According to DFT-r2SCAN, HfPd3 on SiGe(110) has an interface energy E_int of 0.99 J/m^2.
At the DFT-r2SCAN level, Al3La5Sr (space group P6_3/mcm) shows a real dielectric function ε1(633 nm) of -7.8 and an imaginary part of the dielectric function at 633 nm of 23.